Simulation summary

According to HSE06, holes in Sr2NdTaO6 [P21/c] (remark: The holes are so heavy that they may hop rather than move in bands, which the calculation assumes) has a thermoelectric power (TEP) at 900 K with doping of 1e+18 per cubic centimetre of 877 uV/K, a thermoelectric power (TEP) at 900 K with doping of 1e+19 per cubic centimetre of 678 uV/K, a thermoelectric power (TEP) at 900 K with doping of 1e+20 per cubic centimetre of 480 uV/K and a thermoelectric power (TEP) at 900 K with doping of 1e+21 per cubic centimetre of 282 uV/K.

At the r²SCAN + SOC level, negative charge carriers (e⁻) in ordered Hg0.5Zn0.5O [#166] (remark: The undoped crystal's own electrons and holes change the coefficient by 10 μV/K or more up to 10¹⁸ per cm³ at 900 K, and the second set's often at heavier doping and lower temperature too. Those values hang on the gap, and on giving electrons and holes the same relaxation time. r2SCAN usually makes a gap too narrow. HSE06 gives these bands a gap of 2.28 eV) shows a thermoelectric power (TEP) at 900 K with doping of 1e+18 per cubic centimetre of -512 uV/K, a thermoelectric power (TEP) at 900 K with doping of 1e+19 per cubic centimetre of -337 uV/K and a thermoelectric power (TEP) at 900 K with doping of 1e+20 per cubic centimetre of -168 uV/K.

According to r²SCAN + SOC, negative charge carriers (e⁻) in Sr2ZrO4 [#55] has a thermoelectric power (TEP) at 900 K with doping of 1e+18 per cubic centimetre of -622 uV/K, a thermoelectric power (TEP) at 900 K with doping of 1e+19 per cubic centimetre of -424 uV/K, a thermoelectric power (TEP) at 900 K with doping of 1e+20 per cubic centimetre of -234 uV/K and a thermoelectric power (TEP) at 900 K with doping of 1e+21 per cubic centimetre of -90 uV/K.

According to r²SCAN + SOC, negative charge carriers (e⁻) in Ba2Ag2SbP [#187] (remark: The undoped crystal's own electrons and holes change the coefficient by 10 μV/K or more up to 10¹⁸ per cm³ at 300 K, up to 10²⁰ at 600 K and up to 10²⁰ at 900 K, and the second set's often at heavier doping and lower temperature too. Those values, of which some even have their sign reversed, hang on the gap, and on giving electrons and holes the same relaxation time. r2SCAN usually makes a gap too narrow. HSE06 gives these bands a gap of 0.38 eV) has a thermoelectric power (TEP) at 900 K with doping of 1e+18 per cubic centimetre of 5 uV/K, a thermoelectric power (TEP) at 900 K with doping of 1e+19 per cubic centimetre of -29 uV/K, a thermoelectric power (TEP) at 900 K with doping of 1e+20 per cubic centimetre of -220 uV/K and a thermoelectric power (TEP) at 900 K with doping of 1e+21 per cubic centimetre of -154 uV/K.

According to HSE06 + SOC, valence-band holes in ordered Sr0.8Ca0.2O [#87] has a thermoelectric power (TEP) at 900 K with doping of 1e+18 per cubic centimetre of 878 uV/K, a thermoelectric power (TEP) at 900 K with doping of 1e+19 per cubic centimetre of 680 uV/K, a thermoelectric power (TEP) at 900 K with doping of 1e+20 per cubic centimetre of 482 uV/K and a thermoelectric power (TEP) at 900 K with doping of 1e+21 per cubic centimetre of 288 uV/K.

At the r²SCAN + SOC level, valence-band holes in CaNb2O6 [#60] shows a thermoelectric power (TEP) at 900 K with doping of 1e+18 per cubic centimetre of 869 uV/K, a thermoelectric power (TEP) at 900 K with doping of 1e+19 per cubic centimetre of 670 uV/K, a thermoelectric power (TEP) at 900 K with doping of 1e+20 per cubic centimetre of 472 uV/K and a thermoelectric power (TEP) at 900 K with doping of 1e+21 per cubic centimetre of 277 uV/K.

According to HSE06 + SOC, negative charge carriers (e⁻) in BiSc3(BO3)4 [#155] has a thermoelectric power (TEP) at 900 K with doping of 1e+18 per cubic centimetre of -779 uV/K, a thermoelectric power (TEP) at 900 K with doping of 1e+19 per cubic centimetre of -581 uV/K, a thermoelectric power (TEP) at 900 K with doping of 1e+20 per cubic centimetre of -382 uV/K and a thermoelectric power (TEP) at 900 K with doping of 1e+21 per cubic centimetre of -182 uV/K.

According to HSE06 + SOC, negative charge carriers (e⁻) in huntite-type YGa3(BO3)4 has a thermoelectric power (TEP) at 900 K with doping of 1e+18 per cubic centimetre of -652 uV/K, a thermoelectric power (TEP) at 900 K with doping of 1e+19 per cubic centimetre of -455 uV/K, a thermoelectric power (TEP) at 900 K with doping of 1e+20 per cubic centimetre of -268 uV/K and a thermoelectric power (TEP) at 900 K with doping of 1e+21 per cubic centimetre of -111 uV/K.